Gd3Pb7 in Cmmm / PET-OMat-S (machine-learned potential) / conventional cell volume: 594.7 Å³ / number of atoms in the cell: 20
cubic BaF2 in Fm-3m / PET-OMat-S (machine-learned potential) / unit cell volume: 247.9 Å³ / number of atoms in the cell: 12
CaCo2Sn2 in I4/mmm, No. 139 / PET-OMat-S (machine-learned potential) / unit cell volume (10 atoms): 203.5 Å³ / volume per atom: 20.35 Å³
Cu2HgPbSe4 in Amm2 / r2SCAN / cell volume V: 410.5 Å³ / number of atoms in the cell: 16 / volume per atom: 25.65 Å³
Cd5HgSe6 in P31m, No. 157 / Stillinger-Weber (force field) / unit-cell volume: 333.1 Å³ / number of atoms in the cell: 12
Ti3Ir in Fm-3m, No. 225 / HSE06 (remark: not the ground state) / unit cell volume (Z = 4): 250.3 Å³
AlTi4N3 MAX phase / r2SCAN / unit cell volume: 180.0 Å³ / number of atoms in the cell: 16
ScYAl2O6 in R3, No. 146 / PBE / conventional cell volume (hexagonal axes, Z = 3): 325.8 Å³
Y3BiS6 in P2_1/m, No. 11 / r2SCAN+rVV10 / unit cell volume: 473.8 Å³ / number of atoms in the cell: 20 / volume per atom: 23.69 Å³
V2Co in P-3m1 / r2SCAN (remark: doubtful) / unit cell volume (Z = 2): 73.70 Å³
CaLa2ZrO6 in P2_1/c, No. 14 / MACE-MPA-0 (machine-learned potential) / volume of the conventional unit cell: 298.0 Å³ / number of atoms in the cell: 20 / volume per atom: 14.90 Å³
α-anhydrous magnesium sulfate / r2SCAN / volume of the unit cell (24 atoms): 274.1 Å³ / volume per atom: 11.42 Å³
ruthenium monocarbide (RuC) in F-43m, No. 216 / r2SCAN / volume of the conventional unit cell (Z = 4): 92.96 Å³ / volume per atom: 11.62 Å³
Fe2Te3S in Pm, No. 6 / r2SCAN / unit cell volume: 140.4 Å³ / number of atoms in the cell: 6
spinel CuRh2S4 in Fd-3m / HSE06+D3 / unit cell volume (Z = 8): 906.1 Å³
titanium(IV) oxide (TiO2) in P4_2/nmc, No. 137 / r2SCAN / unit cell volume: 58.99 Å³ / number of atoms in the cell: 6
C15 LaPt2 in Fd-3m / PBEsol / unit cell volume (24 atoms): 465.2 Å³
Ni4Br5Cl3 in P1, No. 1 / r2SCAN+rVV10 / volume of the conventional unit cell: 268.7 Å³ / number of formula units Z: 1
TaMoCo in P3m1, No. 156 / MACE-MPA-0 (machine-learned potential) / unit cell volume (3 atoms): 45.00 Å³
CsPd2TlGe2 in P4mm / r2SCAN+rVV10 / unit-cell volume: 155.4 Å³ / number of formula units Z: 1
CoNiCu2 in P-6m2, No. 187 / MACE-MPA-0 (machine-learned potential) / unit cell volume: 45.55 Å³ / number of formula units Z: 1
Ca2SO in P4/mmm, No. 123 / vdW-DF-C09 / conventional cell volume: 74.08 Å³ / number of formula units Z: 1 / volume per atom: 18.52 Å³
InLiO in P4/mmm, No. 123 / MACE-MPA-0 (machine-learned potential) / cell volume (Z = 1): 40.77 Å³ / volume per atom: 13.59 Å³
TaAu in P4/nmm, No. 129 / HSE06 / unit cell volume: 70.34 Å³ / number of formula units Z: 2
CaAuMnSi2 in I-4m2, No. 119 / PBEsol / conventional cell volume (10 atoms): 173.6 Å³ / volume per atom: 17.36 Å³
Hf4C3 in Fmmm, No. 69 / PET-OMat-S (machine-learned potential) / unit cell volume (28 atoms): 399.0 Å³ / volume per atom: 14.25 Å³
calcium zirconium trioxide (CaZrO3) in P3m1, No. 156 / PBE / conventional cell volume: 64.60 Å³ / number of atoms in the cell: 5
SnGe in P6_3mc, No. 186 / mBEEF / unit-cell volume: 116.2 Å³ / number of atoms in the cell: 4 / volume per atom: 29.04 Å³
Hg2Cd3SSe4 in Imm2 / PBEsol / unit cell volume: 553.5 Å³ / number of formula units Z: 2
HfW3Mo2N6 in P-3m1, No. 164 / SevenNet-0 (machine-learned potential) / volume of the unit cell: 125.7 Å³ / number of atoms in the cell: 12
HfPd5Al4 in P4/mmm / r2SCAN+SOC / cell volume (10 atoms): 149.1 Å³ / volume per atom: 14.91 Å³
V3NiGe2Si2 in Pmm2, No. 25 / MACE-MPA-0 (machine-learned potential) / cell volume (8 atoms): 108.2 Å³ / volume per atom: 13.53 Å³